First-principles data

AMSET without the carriers' screening of phonons (r²SCAN's bands fitted to HSE06's, with spin-orbit coupling) run on tetragonal AgIn5Te8 (P-42m, tetragonal) finished: share of polar phonons in the pure crystal's scattering of holes at 600 K = 88 %, ratio of the best axis's peak power factor with holes at 600 K by AMSET to the worst axis's at that doping = 250.7, peak power factor with holes at 600 K by AMSET along the best axis = 19.0 μW/(cm K²), conductivity with 10¹⁹ holes per cm³ at 600 K by AMSET = 22 S/cm, mobility with 10¹⁹ holes per cm³ at 600 K by AMSET = 14 cm²/(V s)